Calculated properties

Within r2SCANh, InAl3As4 [#215] is found to have a theoretical bandgap of 2.3 eV.
CaPdSn6 [#38] was studied in r2SCAN, where its average QTAIM charge of Ca equals 1.37 e, its average QTAIM charge of Pd equals -0.73 e and its average QTAIM charge of Sn equals -0.11 e.
AgCdTe4 [#14] was studied in r2SCAN, where its shear modulus μ equals 17 GPa and its modulus of elasticity equals 45 GPa.
Pd substituting for Ni (site 2 of 4) in Pt3Ni4 [R3m] (25% Pd) was studied in PBEsol+DMFT, where its largest persistent d-electron local moment in the paramagnet equals 0.568 μ_B and its largest instantaneous d-shell moment m_inst equals 1.067 μ_B.